Simulation summary

Within DFT-r2SCAN, LaMg₂PN₄ (I-42m) is found to have a cell volume of 196.2 Å³ and a number of atoms in the cell of 16.

Within DFT-r2SCAN, KNb₂CS₂ (R-3m) is found to have a cell volume V (hexagonal axes, 18 atoms) of 297.2 Å³.

Within DFT-PBEsol, Ir₄Sb₃AsTe₄ (P1) is found to have a unit-cell volume of 256.0 Å³ and a number of atoms in the cell of 12.

the hafnium tantalum antimonide HfTaSb₂ (P2₁) was studied in DFT-PBEsol, where its unit cell volume equals 163.1 Å³ and its number of formula units Z equals 2.